First-principles data

Calculations on tetragonal ordered Ba0.75Ca0.25Zn (No. 123) with DFT-r2SCAN yield an ε_2^inter(0.5 eV) of 66, an ε_2^inter(0.75 eV) of 40, an ε_2^inter(1 eV) of 25, an ε_2^inter(1.25 eV) of 16, an ε_2^inter(1.5 eV) of 11 and an ε_2^inter(2 eV) of 11. Calculations on orthorhombic Sn2Al2La3 (No. 71) with r2SCAN+rVV10 yield a shear modulus of 40 GPa and a tensile modulus of 100 GPa. With DFT-r2SCAN, we obtain for orthorhombic Bi2Sn2Sc5 (No. 64) a 3d orbital population per Sc atom (occupied states) of 1.8, a barycentre of the filled part of the Sc 3d band referenced to the Fermi energy of -1.89 eV, a 5s orbital population per Sn atom (occupied states) of 1.4, a barycentre of the filled part of the Sn 5s band referenced to the Fermi energy of -7.97 eV, a 5p orbital population per Sn atom (occupied states) of 3.3 and a barycentre of the filled part of the Sn 5p band referenced to the Fermi energy of -2.64 eV. Calculations on tetragonal Ir5Mg2GeB2 (No. 127) with DFT-r2SCAN yield a bulk modulus B_0 of 245 GPa. Calculations on orthorhombic Ga2AlMn6V3 (No. 71) with SevenNet-0 (machine-learned potential) yield a VRH shear modulus G of 36.98 GPa, an E_VRH of 103.1 GPa, a Γ-point frequency of the computational cell's topmost phonon branch of 326.0 cm⁻¹, a VMn2Ga–VMn2Al mixing energy (Fm-3m endmembers as reference) of -6.404 meV/atom, a Hill-averaged Poisson ratio of 0.394 and an aggregate compressional wave velocity V_P of 5.374 km s⁻¹. With DFT-HSE06, we obtain for orthorhombic CaTiO3 (Pnma) a calculated band gap of 3.92 eV. In experiments on it, the band gap is 3.5 eV (perovskite, approximate). Calculations on rhombohedral Pd20Te7 (No. 148) with DFT-r2SCAN yield a vibrational free energy at 50 K of 19 meV/atom, a vibrational free energy at 100 K of 12 meV/atom, a vibrational free energy at 200 K of -17 meV/atom, a vibrational free energy at 298 K of -57 meV/atom, a vibrational free energy at 600 K of -224 meV/atom and a vibrational free energy at 1000 K of -506 meV/atom. With DFT-HSE06, we obtain for monoclinic NpBi2Rb3S6 (No. 12) a calculated band gap of 2.06 eV. Calculations on LaFe2PN (Cmcm) with DFT-r2SCAN yield an elastic modulus c11 of 219 GPa, an elastic modulus c12 of 109 GPa, an elastic modulus c13 of 97.3 GPa, an elastic modulus c22 of 272 GPa, an elastic modulus c23 of 51.6 GPa and an elastic modulus c33 of 198 GPa. Calculations on Sr2HgSn (Fm-3m) with DFT-r2SCAN yield a density ρ of 6.28 g/cc and an E_coh of 2.57 eV atom⁻¹. With r2SCAN + spin-orbit coupling, we obtain for p-type carriers in cubic BiBaO3 (No. 225) (remark: The undoped crystal's own electrons and holes change the coefficient by 10 μV/K or more up to 10²⁰ per cm³ at 300 K, up to 10²¹ at 600 K and up to 10²¹ at 900 K, and the second set's often at heavier doping and lower temperature too. Those values, of which some even have their sign reversed, hang on the overlap, and on giving electrons and holes the same relaxation time. r2SCAN can close a real gap. HSE06 gives these bands a gap of 0.26 eV) a max. power factor/τ (T = 300 K) of 26 ×10¹⁰ W/(m K² s), a max. power factor/τ (T = 600 K) of 44 ×10¹⁰ W/(m K² s) and a max. power factor/τ (T = 900 K) of 54 ×10¹⁰ W/(m K² s). With DFT-r2SCAN, we obtain for trigonal MgEuSr2Si2O8 (No. 147) (remark: the magnetic order is undecided) a magnetic moment of 0.50 Bohr magnetons per atom. With DFT-r2SCAN, we obtain for CsAg3Ca4F12 (Im-3) an E above hull of 66 meV/atom, an E_coh of 4.54 eV atom⁻¹ and a density ρ of 4.37 g/cc. Calculations on rhombohedral Y8CN3 (No. 166) with r2SCAN+rVV10 yield an average QTAIM charge of C of -2.46 e and an average QTAIM charge of N of -2.08 e. With r2SCAN+rVV10, we obtain for KAuBrCl2 (C2/m) an effective hole mass along a direction tilted 14° from the normal to the b–c plane of 1.9 m_0, a hole effective mass m_h* at 14° from [001] of 4.0 m_0 and a hole mass along the b-axis of 4.6 m_0. With DFT-r2SCAN, we obtain for Au3AsO6 (Cmmm) an atomic volume of 12.9 Å³ per atom. Calculations on orthorhombic InBiS3 (No. 36) with optB88-vdW yield an E_f of -0.61 eV atom⁻¹. Calculations on p-type carriers in rhombohedral Nb2SnO6 (No. 146) with r2SCAN + spin-orbit coupling yield a thermoelectric power at 900 K and a carrier density of 1e+18 cm⁻³ of 761 uV/K, a thermoelectric power at 900 K and a carrier density of 1e+19 cm⁻³ of 562 uV/K, a thermoelectric power at 900 K and a carrier density of 1e+20 cm⁻³ of 362 uV/K and a thermoelectric power at 900 K and a carrier density of 1e+21 cm⁻³ of 152 uV/K. Calculations on Ni5Pt3 (Cmmm) with DFT-r2SCAN yield a density ρ of 14.5 g/cc. Calculations on triclinic C24H32Cl2N8O2Pt (No. 2) with r2SCAN+rVV10 yield a V_zz(O) of 17.7 ×10²¹ V/m², an asymmetry parameter of the electric field gradient at O of 0.60, an O quadrupolar coupling constant C_Q (absolute value) of 10.9 MHz, a frequency of the uppermost O NQR line of 3.09 MHz, a V_zz(Cl) of 20.6 ×10²¹ V/m² and an asymmetry parameter of the electric field gradient at Cl of 0.15. Calculations on triclinic ordered CaAs0.25P2.75 (No. 1) with DFT-r2SCAN yield a hole conductivity effective mass (directional harmonic mean) of 0.631 m_0. Calculations on trigonal Nb2ZrTe6 (No. 162) with rVV10 yield a bulk modulus B_0 of 35 GPa. With r2SCAN+U, we obtain for tetragonal Mn3K4F12 (No. 141) an E above hull of 0.0 meV/atom and a density ρ of 3.20 g/cc. Calculations on I-43m Ca4Al6O13(100) on R-3m Ca2PI(10-14) with r2SCAN+rVV10 yield a separation work of 1.09 J/m^2, a shortest interatomic distance across the interface of 2.19 Å and an interface dipole (ID) of -1.35 eV.